First-principles data

monoclinic C11H8HgI3N3O [C2/m] | r²SCAN+rVV10 | electric field gradient (EFG) V_zz at oxygen nuclei: -15.5 ×10²¹ V/m² | size of the O NMR quadrupolar coupling C_Q: 9.60 MHz | highest O NQR frequency: 2.87 MHz
orthorhombic rubidium telluride (Rb2Te3) [Immm] | r²SCAN+rVV10 | electric field gradient (EFG) V_zz at rubidium nuclei: 1.14 ×10²¹ V/m² | asymmetry parameter η of the Rb EFG tensor: 0.82 | size of the Rb NMR quadrupolar coupling C_Q: 3.70 MHz | highest Rb NQR frequency: 2.04 MHz